Calculated properties

## Al2CuPt2 [P3m1, #156]
DFT-PBEsol results
cell volume V (Z = 1): 77.52 Å³

## BaAgF3 [Pm-3m, #221]
DFT (r2SCAN) results
unit cell volume: 91.58 Å³
number of formula units Z: 1
volume per atom: 18.32 Å³

## InScY6N8 [C2/m, #12]
DFT (LDA) results
cell volume V: 428.9 Å³
number of formula units Z: 2

## ZrS (zirconium monosulfide) [P4/nmm, #129]
DFT-PBEsol results
unit cell volume (4 atoms): 69.22 Å³
volume per atom: 17.30 Å³

## PbZrO4 [I41/amd, #141]
DFT-PBE results
unit cell volume: 345.6 Å³
number of formula units Z: 4

## Tl6SI4 [P4/mnc, #128]
r2SCAN+D4 results
unit cell volume (22 atoms): 860.4 Å³

## CCl4 [C2/c]
HSE06+D3 results
unit-cell volume: 565.3 Å³
number of atoms in the cell: 20

## SrZnSe4C4N4 [I-4c2, #120]
DFT (r2SCAN) results
volume of the unit cell: 1333 Å³
number of atoms in the cell: 56
volume per atom: 23.80 Å³

## ZrMn6Ga2Sn4 [P6/mmm]
DFT (r2SCAN) results
unit-cell volume: 233.5 Å³
number of formula units Z: 1

## Ni4BeB4 [P-4m2]
DFT (r2SCAN) results
unit cell volume (Z = 1): 72.18 Å³
volume per atom: 8.020 Å³

## SnZrS3Se [P3m1, #156]
PBE+D3(BJ) results
unit-cell volume (6 atoms): 137.3 Å³
volume per atom: 22.89 Å³

## NbYB4 [Immm, #71]
DFT (r2SCAN) results
unit cell volume (Z = 2): 125.3 Å³

## NiAs-type titanium monoantimonide
PET-OMat-S (machine-learned potential) results
volume of the conventional unit cell (Z = 2): 89.34 Å³

## Al3PAs2 [I-4m2, #119]
DFT (LDA) results
unit cell volume: 259.0 Å³
number of atoms in the cell: 12

## Zr3MoN4 [P-6m2]
PET-OMAD-S (machine-learned potential) results
volume of the unit cell (8 atoms): 89.43 Å³

## Al2Mg2Ba2Li2GeSiN8 [P-4, #81]
HSEsol results
unit cell volume: 882.7 Å³
number of atoms in the cell: 72